Simulation summary

MnCaBaTe$_{3}$ (Pnma) was studied in r2SCAN, where its mean-field transition temperature T$_{MF}$ equals 158 K, its asymptotic Curie temperature equals -194 K and its spin wave (SW) bandwidth W$_{SW}$ equals 18 meV.

Within r2SCAN, InFeZr$_{2}$ (P4/mmm) is found to have a mean-field transition temperature T$_{MF}$ of 708 K and an asymptotic Curie temperature of 708 K.

CuAlO$_{5}$As (P2$_{1}$/c) was studied in r2SCAN, where its mean-field transition temperature T$_{MF}$ equals 95 K, its asymptotic Curie temperature equals -82 K, its spin wave (SW) bandwidth W$_{SW}$ equals 23 meV and its fastest spin-wave speed equals 8.0 km/s.

Within r2SCAN, FeCuTeO$_{6}$ (P4$_{2}$nm) is found to have a mean-field transition temperature T$_{MF}$ of 532 K, an asymptotic Curie temperature of -357 K and a spin wave (SW) bandwidth W$_{SW}$ of 207 meV.

Within r2SCAN+rVV10, TcTl$_{2}$Br$_{5}$Cl (I4mm) is found to have a mean-field transition temperature T$_{MF}$ of 34 K, an asymptotic Curie temperature of -98 K, a spin wave (SW) bandwidth W$_{SW}$ of 11 meV, a fastest spin-wave speed of 8.6 km/s and a lowest spin-wave speed c$_{min}$ of 1.0 km/s.

Within r2SCAN+U, NiMg$_{2}$SrF$_{8}$ (Cmmm) is found to have a mean-field transition temperature T$_{MF}$ of 1.2 K and an asymptotic Curie temperature of -1.1 K.

Within r2SCAN+U, Ba2Cu(BO3)2 (C2/m) is found to have a mean-field transition temperature T$_{MF}$ of 151 K, an asymptotic Curie temperature of -150 K, a spin wave (SW) bandwidth W$_{SW}$ of 78 meV and a fastest spin-wave speed of 60 km/s.

Within r2SCAN+rVV10, Ru(SO4)2 (C2/m) is found to have a mean-field transition temperature T$_{MF}$ of 174 K, an asymptotic Curie temperature of -176 K, a spin wave (SW) bandwidth W$_{SW}$ of 45 meV, a fastest spin-wave speed of 31 km/s and a lowest spin-wave speed c$_{min}$ of 3.6 km/s.

Pb$_{3}$Fe$_{2}$P$_{4}$O$_{16}$ (P2$_{1}$/c) was studied in r2SCAN+U, where its mean-field transition temperature T$_{MF}$ equals 73 K, its asymptotic Curie temperature equals -101 K, its spin wave (SW) bandwidth W$_{SW}$ equals 9.0 meV, its fastest spin-wave speed equals 5.7 km/s and its lowest spin-wave speed c$_{min}$ equals 0.32 km/s.